Crystal & Space group & Functional & Unit cell volume (Z = 2) [Å³] \\
\hline
CaFeOSe & #4 & r²SCAN & 150.5 \\